Calculated properties

- Sr₆AuZn₂ (space group C2/m): r²SCAN unit cell volume (Z = 8) 2719 Å³, volume per atom 37.76 Å³
- AlIn₂Se₂S₂ (space group C2/m): SG4 unit cell volume (14 atoms) 298.2 Å³
- Ni₂Al₃Si (space group I4/mmm): r²SCAN unit cell volume 359.8 Å³, number of atoms in the cell 24, volume per atom 14.99 Å³
- Y₁₁W₁₂SbO₄₈ (space group Cm): r²SCAN+U unit cell volume (144 atoms) 1868 Å³, volume per atom 12.97 Å³
- Na2SnI4 (space group P-1): r²SCAN unit cell volume (35 atoms) 1365 Å³
- Ag₈PbMg₁₆ZnGa₆S₃₂ (space group P4̄2m): r²SCANh unit cell volume (Z = 1) 1430 Å³
- ZnSi2O5 (space group Cmme): r²SCAN unit cell volume 468.8 Å³, number of atoms in the cell 32
- KAl(CO₃)₂ (space group R3̄c): r²SCAN+rVV10 unit cell volume (hexagonal axes, Z = 6) 670.2 Å³, volume per atom 11.17 Å³
- Pb3ZrSn2O9 (space group P4/mmm): rSCAN (remark: doubtful: the cell isn't fully relaxed) unit cell volume 205.5 Å³, number of formula units Z 1
- Fr₂Na₃Br₅ (space group C2/m): PBEsol unit cell volume 702.0 Å³, number of atoms in the cell 20
- CdGe₂ZnO₄ (space group Pm): LDA (remark: doubtful: it relaxed to a cell whose proportions differ from the given one's by over 8%) unit cell volume 107.6 Å³, number of formula units Z 1
- LaRhS₃ (space group Pnma): r²SCAN unit cell volume 391.6 Å³, number of atoms in the cell 20
- Rb₂NaAuF₆ (space group Fm3̄m): r²SCAN unit cell volume (Z = 4) 653.6 Å³
- La₆AgAl₅ (space group Cmmm): r²SCAN unit cell volume 671.3 Å³, number of formula units Z 2
- TeSe₂ (space group C2): r²SCAN+rVV10 (remark: doubtful: it relaxed to a cell whose proportions differ from the given one's by over 8%) unit cell volume 172.9 Å³, number of atoms in the cell 6
- TbHg (space group Pm3̄m): r²SCAN unit cell volume 50.96 Å³, number of atoms in the cell 2